When NiPSe [#156] is calculated with rVV10, the volume of the unit cell (3 atoms) is 51.95 Å³ and the volume per atom is 17.32 Å³.

When Cu2AgMg [#139] is calculated with MACE-MPA-0 (machine-learned potential), the unit cell volume (Z = 2) is 119.9 Å³.

When ZrLu3 [#221] is calculated with r²SCAN, the cell volume is 108.0 Å³ and the number of atoms in the cell is 4.

When La3Zn2CdGa9 [F222] is calculated with GGA-PBEsol (remark: doubtful: it relaxed to a cell whose proportions differ from the given one's by over 8%), the unit cell volume is 1185 Å³, the number of atoms in the cell is 60 and the volume per atom is 19.75 Å³.

We ran PET-OMAD-S (machine-learned potential) on Bi2AlIn [#166] and found that its conventional cell volume (hexagonal axes) is 331.9 Å³ and its number of formula units Z is 3.

We ran r²SCAN on RuMgAs [#129] and found that its unit-cell volume is 101.8 Å³, its number of formula units Z is 2 and its volume per atom is 16.97 Å³.

When TaNbN2 [P-6] is calculated with r²SCAN+SOC, the cell volume is 136.7 Å³ and the number of formula units Z is 3.

When rock-salt tin(II) selenide is calculated with LDA, the unit-cell volume (Z = 4) is 204.5 Å³.